Compound & Space group & System & Functional & Result & measured \\
\hline
trigonal ZrPtS$_{3}$Te & P3m1, #156 & with the lattice vectors of ZrHfS$_{3}$Te & r²SCAN+rVV10 & lowest optical phonon frequency at Γ (imaginary shown as negative) 14.22 cm⁻¹ & - \\
monoclinic Nb$_{5}$VMo$_{2}$ & C2, #5 & - & HSE06 & lowest optical phonon frequency at Γ (imaginary shown as negative) 148.4 cm⁻¹ & - \\
rhombohedral Ag$_{2}$Ni$_{3}$As & R$\bar{3}$m, #166 & - & MACE-MPA-0 (machine-learned potential) & lowest optical phonon frequency at Γ (imaginary shown as negative) 79.24 cm⁻¹ & - \\
rock-salt SrO & Fm-3m & -1.6% biaxial strain in the (001) plane & r²SCAN & lowest optical phonon frequency at Γ (imaginary shown as negative) 185.0 cm⁻¹; one-third of the trace of the high-frequency dielectric tensor 3.528; direction-averaged n(0) 1.878; n$_{e}$ − n$_{o}$ -0.005 & unstrained SrO (Fm-3m): electronic permittivity 3.3 (from n squared), refractive index 1.87 (at 589.3 nm, 293 K) \\
RuRh4Ti5 & P4/mmm & - & GGA-PBEsol & lowest optical phonon frequency at Γ (imaginary shown as negative) 60.78 cm⁻¹ & - \\
orthorhombic CaZn$_{2}$AlSi & Imm2, #44 & - & PET-OMat-S (machine-learned potential) & lowest optical phonon frequency at Γ (imaginary shown as negative) 103.7 cm⁻¹ & - \\
tetragonal FeCo$_{2}$Pt & P4/mmm, #123 & - & EAM (force field) & lowest optical phonon frequency at Γ (imaginary shown as negative) 146.0 cm⁻¹ & - \\
orthorhombic Sc$_{2}$SiGe & Amm2, #38 & - & GGA-PBEsol & lowest optical phonon frequency at Γ (imaginary shown as negative) 149.6 cm⁻¹ & - \\